Computed values

At the r²SCAN level, LaOBr (P4/nmm) shows a lattice constant a of 4.156 Å and a lattice constant c of 7.600 Å. In experiments on it, a = 4.159 Å (PbFCl type). According to r²SCAN, NaLaTi<sub>2</sub>O<sub>6</sub> (Pmc2<sub>1</sub>) has a bulk modulus of 155 GPa. At the r²SCAN level, Ca<sub>2</sub>PdSn<sub>8</sub> (P4/mmm) shows a states at the Fermi level per eV per atom of its element (Ca 3d) of 0.25, a states at the Fermi level per eV per atom of its element (Pd 4d) of 0.23, a states at the Fermi level per eV per atom of its element (Sn 5s) of 0.082 and a states at the Fermi level per eV per atom of its element (Sn 5p) of 0.32. According to r²SCAN, SrWON<sub>2</sub> (P1) has a nearest neighbours (W–N) of 1.79 Å, a nearest neighbours (W–O) of 1.92 Å, a nearest neighbours (Sr–O) of 2.49 Å and a nearest neighbours (Sr–N) of 2.62 Å. At the r2SCAN shifted to the HSE06 gap level, Er2MoO6 (C2/c) (remark: 4f levels left out) shows an onset of direct absorption at 1 per μm of 3.91 eV, a calculated onset above band gap of 0.62 eV, an onset of direct absorption at 10 per μm of 4.31 eV, a direct absorption at 589 nm of 0.00 per μm and an efficiency of an ideal solar cell 0.5 μm thick by direct absorption of 0.4 %. At the r2SCAN+rVV10 level, Ba3GaSb3 (Pnma) shows an electron density of states mass of 0.78 m_e, an effective density of conduction states at 300 K of 1.7e+19 per cm³, a distance to the next conduction band of 0.11 eV, a hole mass of 0.72 m_e, a hole density of states mass of 1.5 m_e and an effective density of valence states at 300 K of 4.4e+19 per cm³. At the r2SCAN + spin-orbit coupling level, negative charge carriers (e⁻) in Ba<sub>2</sub>La<sub>2</sub>ZnW<sub>2</sub>O<sub>12</sub> (R-3) (remark: The electrons are so heavy that they may hop rather than move in bands, which the calculation assumes) shows a highest power factor over relaxation time (300 K) of 12 ×10¹⁰ W/(m K² s), a highest power factor over relaxation time (600 K) of 10 ×10¹⁰ W/(m K² s) and a highest power factor over relaxation time (900 K) of 8.8 ×10¹⁰ W/(m K² s). At the r2SCAN+rVV10 level, MgZnSe2 (Pmn21) (at 600 K) shows a lattice thermal conductivity (a) of 6.0 W/(m K), a lattice thermal conductivity (b) of 5.3 W/(m K) and a lattice thermal conductivity (c) of 5.5 W/(m K). According to r2SCAN with HSE06 band edges, Fe<sub>Mg</sub> in ordered Mg<sub>0.5</sub>Zn<sub>0.5</sub>O (Pmc2<sub>1</sub>) has a zero phonon line (hole capture at charge 0) of 3.30 eV, a relaxation energy (hole capture at charge 0) of 0.89 eV, a mean phonon energy (hole capture at charge 0) of 66 meV, a lower bound on the Huang Rhys factor (hole capture at charge 0) of 13.5, a classical barrier to nonradiative capture (hole capture at charge 0) of 1.65 eV and an emission peak if radiative (hole capture at charge 0) of 2.42 eV. According to r2SCAN+U, CuGeO<sub>3</sub> (P-1) has a largest spin moment within a sphere of 0.74 μB. According to HSE06, P<sub>Ge</sub>–V<sub>O</sub> in α-quartz GeO<sub>2</sub> (remark: P_Ge–v_O(0) is lower with its parts further apart) has a binding energy (positive if they attract) (between neutral defects) of -0.27 eV. At the r2SCAN with HSE06 band edges level, Sm<sub>Sr</sub> in SrAl<sub>4</sub>O<sub>7</sub> (C2/c) (remark: further charges may be stable; 4f levels left out) shows a transition level above valence band (+1/0) of 4.99 eV and a transition level below conduction band (+1/0) of 0.56 eV. According to HSE06, Ta3RhFe2Al3 (P-62m) has a lowest optical phonon at the zone centre (negative if imaginary) of 75.01 cm⁻¹. At the r²SCAN level, hexagonal Y(OH)<sub>3</sub> shows a rms displacement along one axis at 0 K (Y) of 0.037 Å, a rms displacement along one axis at 0 K (O) of 0.062 Å and a rms displacement along one axis at 0 K (H) of 0.152 Å. According to r²SCAN, Y<sub>6</sub>In<sub>2</sub>Al (P-62m) has an elastic constant (C11) of 95.9 GPa, an elastic constant (C12) of 28.0 GPa, an elastic constant (C13) of 48.9 GPa, an elastic constant (C33) of 54.5 GPa and an elastic constant (C44) of 43.3 GPa. According to r2SCAN shifted to the HSE06 gap, Eu<sub>2</sub>Mg<sub>3</sub>H<sub>10</sub> (C2/m) has a calculated onset above band gap of 0.18 eV, an onset of direct absorption at 10 per μm of 2.74 eV, a direct absorption at 589 nm of 0.00 per μm and an efficiency of an ideal solar cell 0.5 μm thick by direct absorption of 14.6 %.